Simulation summary

compound	symmetry	system	theory	remark	(+/0) CTL above the VBM [eV]	(+/0) CTL below the CBM [eV]
Rb$_2$ScTbTe$_4$	P2/m	substitutional Zr on the Tb site	DFT-HSE06	4f levels left out	1.20	0.51